DFT results

BiTl5O4 [C2/m]
functional: HSE06 with spin-orbit coupling
energy gap Eg from HSE06 with spin-orbit interaction: 0.12 eV
signed inversion gap at the HSE06 level (positive if normal, negative if inverted): 0.12 eV
topological gap (HSE06): 0.00 eV